{"compound": "Ca2NiPtGa", "space_group": "Imm2", "system": "at 4.5 GPa", "method": "r2SCAN", "longest distance from Ca to its first shell of neighbours [Å]": 3.495, "change in volume [%]": -5.209}
{"compound": "BaCaMn4As4", "space_group": "Pm", "system": "+1% biaxial strain in the (001) plane", "method": "PBEsol", "longest distance from Ca to its first shell of neighbours [Å]": 3.233, "strain normal to the (001) plane [%]": -0.613}
{"compound": "monoclinic CaGe2O5", "system": "under 4 GPa pressure", "method": "r2SCAN", "longest distance from Ca to its first shell of neighbours [Å]": 2.503, "change in volume [%]": -2.756}